DFT results

r2SCAN run on Ba₆ZnRu₂O₁₂ (C2/m) finished: maximum phonon frequency = 699 1/cm, average phonon frequency = 269 1/cm, Debye temperature from the mean phonon frequency = 517 K, maximum phonon gap = 19 1/cm, phonon zero-point energy E_ZP = 50.1 meV atom⁻¹, specific heat at constant volume at 298 K = 0.345 J/(g K)
HSE06 run on Sr₄BiTe₂Br (I4/mmm) finished: computed E_g = 1.57 eV
r2SCAN run on DyRuAsO (P4/nmm) finished: modulus of the arsenic nuclear quadrupole coupling e²Qq/h = 49.0 MHz, highest pure quadrupole resonance frequency of arsenic = 24.5 MHz, principal EFG component V_zz at the O site = -0.08 ×10²¹ V/m², EFG asymmetry parameter η at the O site = 0.00, modulus of the oxygen nuclear quadrupole coupling e²Qq/h = 0.052 MHz, highest pure quadrupole resonance frequency of oxygen = 0.016 MHz
PBEsol run on Ni₃AgSn₂Sb (Cm), (100) biaxial strain, ε = -1.5% finished: V/N = 16.7 Å³ per atom